Simulation summary

[r²SCAN] tetragonal Co2CrFe in P4/mmm, No. 123: incompressibility = 163 GPa
[r²SCAN] monoclinic AgIrMg4 in C2/m, No. 12: incompressibility = 65 GPa
[r²SCAN] tetragonal La2ZnZr in P4mm, No. 99: incompressibility = 34 GPa
[PBEsol+D3] cubic Ca4F5H3 in P-43m, No. 215: incompressibility = 69 GPa
[r²SCAN] orthorhombic B4Fe2Mg in Immm, No. 71: incompressibility = 198 GPa
[r²SCAN] cubic Co5Ni3 in Im-3m, No. 229: incompressibility = 195 GPa
[r²SCAN] trigonal GaGe2Ir3MnTa2 in P3m1, No. 156: incompressibility = 181 GPa
[r²SCAN] rhombohedral AsGaSZn in R3m, No. 160: incompressibility = 74 GPa
[r²SCAN] orthorhombic HfNb2P in Cmcm, No. 63: incompressibility = 180 GPa
[r²SCAN] tetragonal Ca3Ga2Mg in P4/mmm, No. 123: incompressibility = 35 GPa
[r²SCAN] hexagonal Al5W in P6322, No. 182: incompressibility = 140 GPa
[r²SCAN] tetragonal Ga10Sc11 in I4/mmm, No. 139: incompressibility = 83 GPa
[r²SCAN] cubic AgIn2 in Fm-3m, No. 225: incompressibility = 55 GPa
[r²SCAN+U] monoclinic LiO2V in C2/m, No. 12: incompressibility = 130 GPa
[r²SCAN+rVV10] tetragonal In2N4SnZn in I-4, No. 82: incompressibility = 149 GPa
[r²SCAN] trigonal AlLi3N4Y2 in P-3m1, No. 164: incompressibility = 132 GPa